Calculated properties

According to r2SCAN meta-GGA, tetragonal Hf4RuCu (P4/mmm) has a distance to the convex hull of 48 meV atom⁻¹, a cohesive energy of 6.26 eV per atom, a N(EF) of 0.67 per eV per atom, a γ_band of 9.42 mJ/(mol K²), a density of 13.11 g/cm^3 and a ΔEf with SOC of -0.322 eV per atom.
At the r2SCAN meta-GGA level, orthorhombic Sc2Ru3In (Cmmm) shows a distance to the convex hull of 38 meV atom⁻¹, a cohesive energy of 5.31 eV per atom, a N(EF) of 0.89 per eV per atom, a γ_band of 12.66 mJ/(mol K²) and a density of 8.62 g/cm^3.
According to r2SCAN meta-GGA, monoclinic Sc2HfZrP4 (P2/m) has a distance to the convex hull of 11 meV atom⁻¹, a cohesive energy of 5.81 eV per atom, a N(EF) of 0.37 per eV per atom, a γ_band of 6.88 mJ/(mol K²), a density of 5.45 g/cm^3 and a ΔEf with SOC of -1.602 eV per atom.
At the r2SCAN+rVV10 level, SrAs2 (P21/m) shows a distance to the convex hull of 23 meV atom⁻¹, a cohesive energy of 3.61 eV per atom, a N(EF) of 0.05 per eV per atom, a γ_band of 0.36 mJ/(mol K²) and a density of 5.16 g/cm^3.
At the r2SCAN+rVV10 level, Bi3SeS3 (P21/m) shows a distance to the convex hull of 123 meV atom⁻¹, a cohesive energy of 3.10 eV per atom, a N(EF) of 0.27 per eV per atom, a γ_band of 4.41 mJ/(mol K²), a density of 6.76 g/cm^3 and a ΔEf with SOC of -0.228 eV per atom.
At the r2SCAN meta-GGA level, V4Cr3Ir (P4/mmm) shows a distance to the convex hull of 42 meV atom⁻¹, a cohesive energy of 4.78 eV per atom, a N(EF) of 0.33 per eV per atom, a γ_band of 6.16 mJ/(mol K²), a density of 8.85 g/cm^3 and a ΔEf with SOC of -0.249 eV per atom.
According to r2SCAN meta-GGA, tetragonal LuTiSi (P4/nmm) has a distance to the convex hull of 0.0 meV atom⁻¹, a cohesive energy of 5.29 eV per atom, a N(EF) of 0.44 per eV per atom, a γ_band of 3.15 mJ/(mol K²) and a density of 7.14 g/cm^3.
According to r2SCAN+U, orthorhombic LaFe12O19 (lanthanum hexaferrite) (Cmcm) has a distance to the convex hull of 33 meV atom⁻¹, a N(EF) of 0.25 per eV per atom, a γ_band of 18.9 mJ/(mol K²) and a density of 5.33 g/cm^3.